Calculated properties

| compound | space group | functional | calculated least direct gap with spin-orbit coupling [eV] |
|---|---|---|---|
| monoclinic Hg₂Cr₂O₈·H₂O | C2/c | r2SCAN+rVV10 | 2.38 |
| trigonal Th₂N₂S | P-3m1 | r2SCAN | 1.99 |
| monoclinic stannous fluoride | - | r2SCAN | 3.38 |
| orthorhombic Sn₂PaLiS₅ | Cmc2₁ | r2SCAN+rVV10 | 0.55 |
| tetragonal Na₂KCsTe₂ | P4mm | r2SCAN+rVV10 | 2.27 |
| triclinic CH₆CaN₂O₁₀Re₂ | P-1 | r2SCAN+rVV10 | 3.78 |
| triclinic TaTeO₅ | P1 | r2SCAN | 2.56 |
| triclinic C₅H₅NIBr | P-1 | r2SCAN+rVV10 | 1.98 |